First-principles data

## K2CdThTe4 (P2/m)
PBEsol results
V/N: 35.2 Å³ per atom

## calcium bismuth nitride (Ca$_{7}$Bi$_{3}$N$_{2}$) (Cmmm)
r²SCAN+rVV10 results
Im ε$_{inter}$ at ħω = 0.5 eV: 13
Im ε$_{inter}$ at ħω = 0.75 eV: 3.2
Im ε$_{inter}$ at ħω = 1 eV: 3.2
Im ε$_{inter}$ at ħω = 1.25 eV: 5.2
Im ε$_{inter}$ at ħω = 1.5 eV: 4.8
Im ε$_{inter}$ at ħω = 2 eV: 3.0

## LaNi2Si2 (I4/mmm)
r2SCAN results
magnetic moment per atom: 0.00 Bohr magnetons per atom

## ScZr2Zn9 (R-3m)
r2SCAN results
magnetic polarization J: 0.13 T
spin polarization at the Fermi level: -18 %